DFT results

| compound | space group | system | theory | result |
|---|---|---|---|---|
| UPt | Cmcm | (0 0 1) facet, slab thickness = 7.9 Å | r2SCAN | magnetic moment 1.10 μB/atom |
| Na3WH8 | I-42m | - | r2SCAN | distance to the next valence band of its spin 1.80 eV |
| La4SbTe2Se | P2/m | - | r2SCAN+rVV10 | highest phonon frequency 165 cm-1; mean phonon frequency 107 cm-1; Debye temperature of the mean phonon frequency 206 K; widest phonon gap 0 cm-1; zero point energy 20.0 meV/atom; isochoric specific heat at 298 K 0.192 J/(g K) |
| Tl2PaU2S6 | C2/m | - | HSE06 | calculated band gap 1.10 eV |